formula & space group & theory & E_g (r2SCAN, no SOC) [eV] & experimental value \\
\hline
monoclinic MgCs₂GeO₄ & Pc & r2SCAN & 4.50 & - \\
orthorhombic TaInBi₂O₇ & Imma & r2SCAN & 2.53 & TaInBi2O7 (Fd-3m): band gap 2.81 eV \\
monoclinic C₄H₁₄CdCl₂N₂O₅S & P2₁ & r2SCAN & 5.08 & - \\
orthorhombic ZrP₂S₇ & Fddd & r2SCAN & 1.87 & - \\
triclinic C₁₂H₉BrClN₃O₄ & P-1 & r2SCAN & 2.12 & - \\